Calculated properties

Ti-Ag-Au compound Ti2AgAu5 in Cmmm by GGA-PBEsol (remark: doubtful: the cell and its end members may not have kept one structure) => energy of mixing from TiAu3 and TiAg3 in the I4/mmm structure -30.82 meV/atom